DFT results

crystal & symmetry & system & method & remark & (4+/3+) thermodynamic transition level above the valence band edge [eV] & (4+/3+) thermodynamic transition level below the conduction band edge [eV] & (3+/2+) thermodynamic transition level above the valence band edge [eV] & (3+/2+) thermodynamic transition level below the conduction band edge [eV] & (2+/+) thermodynamic transition level above the valence band edge [eV] & (2+/+) thermodynamic transition level below the conduction band edge [eV] \\
\hline
HfZrO4 & P-1 & interstitial Zr & r2SCAN with HSE06 band edges & further charges may be stable & 2.79 & 2.59 & 3.51 & 1.87 & 3.88 & 1.50 \\